Calculated properties

- GaTeF (Pnnm): r2SCAN+rVV10 calculated dE_g^dir/d ln V 2.70 eV, bulk modulus of elasticity 25.8 GPa
- BiInAl2S6 (C2/c): DFT-r2SCAN calculated dE_g^dir/d ln V -1.77 eV, bulk modulus of elasticity 67.4 GPa
- AlSnO(BO3) (Pnma): DFT-r2SCAN calculated dE_g^dir/d ln V 9.02 eV, bulk modulus of elasticity 94.9 GPa